DFT results

Calculations on SrAu2GeSe2S2 (space group C2, #5) with r2SCAN + SOC yield an electronic band gap at the r2SCAN+SOC level of 0.97 eV. With r²SCAN, we obtain for SrCaGaSi (space group Amm2, #38) a V/N of 27.3 Å³ per atom. With r²SCAN, we obtain for TaRhPdPt (space group I-4m2, #119) an ω_p of 4.79 eV, a v_F,rms of 4.80 ×10⁵ m/s, an electrical resistivity times electron MFP of 11.8 ×10⁻¹⁶ Ω m², a plasma frequency along the direction where it is lowest of 4.63 eV, a maximum Drude plasma frequency of 5.10 eV and a product of bulk resistivity and mean free path (ρ_0λ) along the optimal axis of 10.6 ×10⁻¹⁶ Ω m². With r²SCAN, we obtain for the V_Zn^× defect in Ru9Zn7Sb8 (space group Fm-3m, #225) (Zn-rich growth, Wyckoff site 4b at x = 0.5, y = 0.5, z = 0.5) an E_f (unrelaxed) of 1.61 eV and a Δμ_tot of 0.0 Bohr magnetons.